PdTe2Br6 (P-1) by rVV10 -> unit-cell volume 299.1 Å³, number of formula units Z 1
Li22Cu4O13 (C2/m) by r²SCAN -> unit-cell volume (Z = 2) 680.2 Å³, volume per atom 8.720 Å³